a learned potential, harmonic, on a structure that the potential relaxed and DFT didn't run on Sc₂SiO₅ (space group C2/c, No. 15) finished: upper-to-lower edge frequency ratio of the lowest phonon band gap (machine-learning potential, 1 if no gap) = 1.12, vibrational zero-point energy calculated with a machine learning force field = 85.7 meV per atom, S_vib (298 K, MLIP) = 112.0 J/(mol K)
PET-MAD, harmonic, on a structure that the potential relaxed and DFT didn't run on La₂Mg₃N₄ (space group P2₁/m, No. 11) finished: upper-to-lower edge frequency ratio of the lowest phonon band gap (machine-learning potential, 1 if no gap) = 1, vibrational zero-point energy calculated with a machine learning force field = 57.8 meV per atom, S_vib (298 K, MLIP) = 191.7 J/(mol K)
PET-OMat, harmonic, on a structure that the potential relaxed and DFT didn't run on Cr₂Mo₂Te₅ (space group P1̄, No. 2) finished: upper-to-lower edge frequency ratio of the lowest phonon band gap (machine-learning potential, 1 if no gap) = 1.03, vibrational zero-point energy calculated with a machine learning force field = 25.2 meV per atom, S_vib (298 K, MLIP) = 350.1 J/(mol K)
a learned potential, harmonic, on a structure that the potential relaxed and DFT didn't run on Ti₂V₂C₃ (space group R3̄m, No. 166) finished: upper-to-lower edge frequency ratio of the lowest phonon band gap (machine-learning potential, 1 if no gap) = 1.25, vibrational zero-point energy calculated with a machine learning force field = 81.0 meV per atom, S_vib (298 K, MLIP) = 95.2 J/(mol K)